Simulation summary

We ran PBEsol+DMFT on CoTaP [Pnma] and found that its electronic specific-heat coefficient γ is 6.267 mJ/(mol K²). We ran PBEsol+DMFT on SnNiRuSc [F4̄3m] and found that its electronic specific-heat coefficient γ is 9.332 mJ/(mol K²). We ran PBEsol+DMFT on anti-NiAs-type niobium nitride (NbN) (+0.5% biaxial strain in the (11-20) plane) and found that its electronic specific-heat coefficient γ is 1.054 mJ/(mol K²). In experiments on unstrained NbN (phase not stated), the Sommerfeld coefficient is 2.6 mJ/(mol K²) (low-temperature specific heat). We ran PBEsol+DMFT on CoHf₂ [I4/mcm] and found that its electronic specific-heat coefficient γ is 8.484 mJ/(mol K²).